{"compound": "Zr6NiPb2", "space_group": "P-62m", "method": "r2SCAN meta-GGA", "states at the Fermi level [per eV per atom]": 0.86}
{"compound": "Mg2Pd3O8", "space_group": "C2/m", "method": "r2SCAN meta-GGA", "energy above hull [meV/atom]": 32, "cohesive energy [eV/atom]": 4.21, "density [g/cm³]": 5.60}
{"compound": "CsSnAs", "space_group": "C2/m", "method": "r2SCAN+rVV10", "electrons per atom (filled shells, Cs 5p)": 5.9, "band centre from the valence band top (filled shells, Cs 5p) [eV]": -10.02, "electrons per atom (filled shells, Sn 5s)": 1.6, "band centre from the valence band top (filled shells, Sn 5s) [eV]": -6.86, "electrons per atom (filled shells, Sn 5p)": 2.3, "electrons per atom (filled shells, As 4s)": 1.7}
{"compound": "NaHgAs", "space_group": "Pnma", "method": "r2SCAN+rVV10", "bulk modulus [GPa]": 46}
{"compound": "TiFeNiSi2", "space_group": "I-4m2", "method": "r2SCAN meta-GGA", "remark": "without LO-TO splitting", "top optical phonon [cm⁻¹]": 556}
{"compound": "Ba2AuGeSi2", "space_group": "Fmmm", "method": "r2SCAN meta-GGA", "interband ε2 (3 eV)": 12, "interband ε2 (5 eV)": 7.5}
{"compound": "YV4S8", "space_group": "P63/mmc", "method": "r2SCAN meta-GGA", "density [g/cm³]": 3.70, "energy above competing phases [meV/atom]": 72, "cohesive energy [eV/atom]": 4.92}
{"compound": "B3 BeTe", "system": "carriers: holes", "method": "a model fitted to full electron-phonon transport (PBEsol, on bands fitted to HSE06's, with spin-orbit coupling)", "best power factor with holes, as a mean over directions, by a model fitted to full matrix elements [μW/(cm K²)]": 36}
{"compound": "NaSrTa2O6", "space_group": "Cmmm", "system": "neutral O vacancy (site 3 of 3), 30-atom simulation cell", "method": "HSE03+SOC", "remark": "doubtful: a label or description may not fit the structure that was computed", "density of states within about 0.4 eV of the Fermi level [states/eV per atom]": 0.192}
{"compound": "Zn3MnSe4", "space_group": "I-42m", "system": "T = 600 K", "method": "r2SCAN meta-GGA", "frequency below which heat is carried (50%) [cm-1]": 37, "frequency below which heat is carried (90%) [cm-1]": 99}
{"compound": "Cu2VSe4", "space_group": "P-42m", "method": "r2SCAN+rVV10", "elastic constant (C11) [GPa]": 79.0, "elastic constant (C12) [GPa]": 13.6, "elastic constant (C13) [GPa]": 14.3, "elastic constant (C33) [GPa]": 28.4, "elastic constant (C44) [GPa]": 5.6, "elastic constant (C66) [GPa]": 15.5}
{"compound": "ScNi2Ir", "space_group": "P4/mmm", "method": "r2SCAN + SOC", "spin magnetisation [T]": 0.20}
{"compound": "Ca2GeO4", "space_group": "Fddd", "system": "electrons", "method": "r2SCAN + SOC", "Seebeck coefficient at 300 K (doping 1e+18 per cm³) [μV/K]": -387, "Seebeck coefficient at 300 K (doping 1e+19 per cm³) [μV/K]": -198, "Seebeck coefficient at 300 K (doping 1e+20 per cm³) [μV/K]": -61}
{"compound": "VNb2WSe8", "space_group": "Pmm2", "method": "r2SCAN+D3(BJ)", "remark": "doubtful", "spin polarisation near the Fermi level [%]": -18.19}
{"compound": "La4Rh4Ge3", "space_group": "C2/c", "method": "r2SCAN meta-GGA", "nearest neighbours (Rh–Ge) [Å]": 2.50, "nearest neighbours (La–Rh) [Å]": 2.84}
{"compound": "Ti4Au5C3", "space_group": "P-3m1", "method": "r2SCAN meta-GGA", "bulk modulus [GPa]": 175}